Computed values

At the r2SCAN level, MnGa2N3 [Cmc21] shows a net moment per formula unit of 4.00 μB.
According to r2SCAN+U, Cr2 Mn1 O6 [P-31m] has a net moment per formula unit of 7.00 μB.
According to r2SCAN, Li7Fe4VO12 [C2] has a net moment per formula unit of 0.00 μB.
At the r2SCAN+U level, F5 Mn1 Sr1 [C2/c] shows a net moment per formula unit of 0.00 μB.
According to r2SCAN, spinel MgSc2Se4 has a net moment per formula unit of 0.00 μB.
According to PBE, γ-FeSi2 (remark: doubtful) has a net moment per formula unit of 0.26 μB.
According to revTPSS, Co1 Ni1 [R-3m] has a net moment per formula unit of 2.28 μB.
According to r2SCAN, O3 Re1 Sr1 [Pnma] has a net moment per formula unit of 3.0 μB.
According to r2SCAN, inverse Heusler Mn2CoSi [F-43m] (remark: doubtful) has a net moment per formula unit of 3.0 μB.
According to PBE, C2 Co4 Mn1 P1 [I4/mcm] (remark: another spin order may be lower) has a net moment per formula unit of 5.42 μB.
According to r2SCAN+rVV10, Bi1 In1 S2 [P21/m] has a net moment per formula unit of 0.00 μB.
At the r2SCAN level, Hf1 Zn4 [Imma] shows a net moment per formula unit of 0.00 μB.
According to r2SCAN, Ca2 Mg1 Pd2 [Immm] has a net moment per formula unit of 0.00 μB.
At the PBE+D3(BJ) level, Se1 Te1 V1 [P-3m1] (remark: another spin order may be lower) shows a net moment per formula unit of 0.89 μB.
According to r2SCAN, SiB2O5 [Cmc21] has a net moment per formula unit of 0.00 μB.
At the r2SCAN level, Au1 Pt4 U1 [F-43m] (remark: other calculations of this phase find no net moment) shows a net moment per formula unit of 1.66 μB.
According to r2SCAN, Ti2VRh3As3 [I-4m2] (remark: the magnetic order is undecided) has a net moment per formula unit of 1.00 μB.
At the r2SCAN level, C1 Os2 Si1 Y1 [Cmcm] shows a net moment per formula unit of 0.00 μB.
According to r2SCAN, Cu1 Na3 O2 [Ibam] has a net moment per formula unit of 0.00 μB.
According to r2SCAN+rVV10, Ge1 Sb4 Te4 [P-3m1] has a net moment per formula unit of 0.00 μB.
At the r2SCAN level, Ga2 Hg1 S2 Se2 [C2] shows a net moment per formula unit of 0.00 μB.
At the OFR2 level, SrCo2Sb2 [I4/mmm] shows a net moment per formula unit of 1.68 μB.
At the r2SCAN+rVV10 level, As1 La1 O3 [P21/c] shows a net moment per formula unit of 0.00 μB.
According to r2SCAN, In1 K1 Te4 Zn2 [Ama2] has a net moment per formula unit of 0.00 μB.
According to r2SCAN, Ni9Sn [Cmmm] (remark: the magnetic order is undecided) has a net moment per formula unit of 5.15 μB.
At the r2SCAN level, Ir3 Mn1 Tb2 [P63/mmc] (remark: 4f moments left out) shows a net moment per formula unit of 0.00 μB.
At the PBEsol level, rock-salt CdS [Fm-3m] shows a net moment per formula unit of 0.00 μB.
According to r2SCAN, Al5 Co1 Mn4 [P4/mmm] (remark: other calculations of this phase find no net moment) has a net moment per formula unit of 10.47 μB.
According to HSE06, CrVO4 [C2/m] (remark: other calculations of this phase find no net moment) has a net moment per formula unit of 3.0 μB.
At the r2SCAN+rVV10 level, As6 Ge3 S1 [P21/c] shows a net moment per formula unit of 0.00 μB.
At the r2SCAN+rVV10 level, K1 Na2 Sb1 [Fm-3m] shows a net moment per formula unit of 0.00 μB.
According to r2SCAN, Co1 Li1 Si1 [Pnma] has a net moment per formula unit of 0.00 μB.